First-principles data

intermetallic La$_{3}$Mg$_{3}$Pd$_{2}$Pt (space group #189) by r2SCAN meta-GGA → reflectivity for light of wavelength 450 nm 41 %, reflectivity for light of wavelength 550 nm 58 %, reflectivity for light of wavelength 633 nm 64 %, reflectivity for light of wavelength 650 nm 65 %
amorphous Si0.9Al0.1O1.67N0.19 on InP by dielectric-dependent PBE0 (remark: a learned potential made the glass; this method failed its lab check) → calculated E$_{g}$,ins 8.093 eV
intermetallic CuAg (space group #141) by r²SCAN+SOC → ΔE$_{f}$ 0.13 eV atom⁻¹
YbPd3B (space group Pm-3m) by AM05 → calculated band gap 0.00 eV
CaMg2SbN (space group P4/mmm) by r2SCAN meta-GGA → average vibrational frequency of the calcium atoms 226 cm^-1, average vibrational frequency of the magnesium atoms 218 cm^-1, average vibrational frequency of the antimony atoms 106 cm^-1, average vibrational frequency of the nitrogen atoms 402 cm^-1
copper cobalt oxide Cu$_{3}$CoO$_{6}$ (space group #65) by r²SCAN+U → reflection dip wavelength λ$_{dip}$ 710 nm, dip reflectance 42 %
aluminum tantalum oxide AlTaO$_{4}$ (space group #109), chlorine-on-oxygen substitution, Wyckoff 8b, (x, y, z) = (0, 0.2, 0.25) by r²SCAN with HSE06 band edges (remark: further charges may be stable) → zero-phonon line for hole capture in charge state 0 3.55 eV, lattice relaxation energy for hole capture by the 0 charge state 1.03 eV, average phonon energy for hole capture in charge state 0 67 meV, HR factor S, lower limit (h⁺ capture, charge state 0) 15.2, classical hole capture barrier from the configuration coordinate diagram (initial charge 0) 1.56 eV, luminescence band maximum for radiative capture of a hole by the defect with charge 0 2.53 eV
barium palladium sulfide BaPdS$_{2}$ (space group #63) by HSE06 hybrid DFT → calculated band gap 1.50 eV
beta-LaNiSb$_{3}$ by r2SCAN meta-GGA → maximum ρλ over the transport axes 349 ×10⁻¹⁶ Ω m²
PtSSe on WSTe by HSE06 with r²SCAN's spin-orbit shift → calculated band gap of the bottom layer 1.65 eV, calculated band gap of the top layer 2.11 eV
intermetallic LaPdAuSn$_{2}$ (space group #11) by r2SCAN meta-GGA → interband ε$_{2}$ at 3 eV 11, interband ε$_{2}$ at 5 eV 7.3
C2 Co3 Cr6 Ni1 Si2 (space group #166), (02-21) facet by r2SCAN meta-GGA → surface energy σ 2.75 J m-2
magnesium aluminum sulfide MgAl$_{2}$S$_{4}$ (space group #62), antisite sulfur on the aluminum sublattice, Wyckoff site 4c, atomic coordinates 0.41, 0.25, 0.91 by r²SCAN with HSE06 band edges → ε(+2/+3) − E$_{v}$ 0.17 eV, E$_{c}$ − ε(+2/+3) 3.89 eV, ε(+1/+2) − E$_{v}$ 0.28 eV, E$_{c}$ − ε(+1/+2) 3.79 eV, ε(-1/0) − E$_{v}$ 2.07 eV, E$_{c}$ − ε(-1/0) 1.99 eV
intermetallic Zn$_{3}$Ga$_{2}$Sn (space group #12) by r2SCAN meta-GGA → L* 92, color coordinate a* 1, b* coordinate in CIELAB colour space 0.00, C* value in CIELAB color space 1
2H-AlN, cadmium-on-aluminum substitution by HSE06 hybrid DFT (remark: shallow levels aren't counted) → q$_{max}$ (most positive stable charge) 1 e, lowest charge at which the defect is stable -1 e
Cr1 Se4 Te2 W2 (space group #156), P = 4 GPa by PBEsol+DMFT → long-time d-shell moment in the paramagnet (maximum over sites) 0.171 Bohr magnetons, max. instantaneous d moment 2.093 Bohr magnetons
lanthanum bismuth bromide LaBiBr$_{6}$ (space group #174) by r2SCAN meta-GGA → calculated band gap 2.63 eV
BiNi2TiO6 (space group C2) by r²SCAN+U+rVV10 → calculated density 6.44 g/cm³, energy above the convex hull of competing phases 135 meV atom⁻¹
Mg1 O8 S2 Zn1 (space group #14), hole carriers by HSE06 with spin–orbit coupling → 600 K Seebeck coefficient when doped to 1e+18 carriers per cubic centimeter 815 uV/K, 600 K Seebeck coefficient when doped to 1e+19 carriers per cubic centimeter 617 uV/K, 600 K Seebeck coefficient when doped to 1e+20 carriers per cubic centimeter 419 uV/K, 600 K Seebeck coefficient when doped to 1e+21 carriers per cubic centimeter 222 uV/K
strontium platinum hafnium oxide Sr$_{2}$PtHfO$_{6}$ (space group #12), electron transport by r²SCAN with spin–orbit coupling → peak thermoelectric power factor per relaxation time at 300 K 25 ×10¹⁰ W/(m K² s), peak thermoelectric power factor per relaxation time at 600 K 57 ×10¹⁰ W/(m K² s), peak thermoelectric power factor per relaxation time at 900 K 88 ×10¹⁰ W/(m K² s)
B1 Br4 K1 (space group #31) by r²SCAN+rVV10 shifted to the HSE06 gap → long-wavelength limit of the optical refractive index n$_{∞}$ 1.74, electronic dielectric constant 3.03, refractive index at 589 nm 1.77, double refraction at long wavelengths 0.018, refractive-index anisotropy at 589 nm 0.019, V$_{d}$ 40
Rb2InTiCl6 (space group P21/c) by r²SCAN+U+rVV10 → principal EFG component V$_{zz}$ at the Rb site -1.92 ×10²¹ V/m², rubidium electric field gradient (EFG) asymmetry parameter 0.45, absolute value of eQV_zz/h at the rubidium nucleus 6.20 MHz, highest ν$_{NQR}$(Rb) 3.20 MHz, principal EFG component V$_{zz}$ at the In site 1.44 ×10²¹ V/m², indium electric field gradient (EFG) asymmetry parameter 0.58
Ga6 P5 Sb1 (space group #8) by SOGGA (remark: doubtful: it includes the strain energy of another functional's geometry) → ΔE$_{f}$ -0.17 eV atom⁻¹
C$_{3}$H$_{4}$Cl$_{2}$N$_{4}$O$_{4}$ (space group #9) by HSE06 hybrid DFT → calculated E$_{g}$^dir 3.23 eV, calculated band gap with SOC 3.18 eV